{"compound": "Cu3Pd", "space_group": "I4/mmm", "method": "hybrid DFT (HSE06)", "calculated band gap [eV]": 0.00, "measured": "Cu3Pd (Fm-3m): band gap 0 eV (a metal, no gap)"}
{"compound": "Tl4Au4Se2TeS", "space_group": "Imm2", "method": "hybrid DFT (HSE06)", "calculated band gap [eV]": 0.96}
{"compound": "Al9Mn3Si", "space_group": "P6_3/mmc", "method": "DFT (r2SCAN)", "calculated band gap [eV]": 0.00}
{"compound": "AuCl3", "space_group": "P2_1/c", "system": "under 0.5 GPa pressure", "method": "GW (G0W0 from PBEsol)", "calculated band gap [eV]": 2.71}
{"compound": "IrLiS2", "space_group": "R-3m", "method": "CAM-B3LYP", "calculated band gap [eV]": 5.06}
{"compound": "Ag4Mg2EuSr5", "space_group": "I4/mmm", "method": "HISS", "calculated band gap [eV]": 0.00}
{"compound": "AlCrSbO6", "space_group": "P42nm", "method": "hybrid DFT (HSE06)", "calculated band gap [eV]": 2.07}
{"compound": "RuK2OF4", "space_group": "Pbam", "method": "DFT (r2SCAN)", "calculated band gap [eV]": 1.03}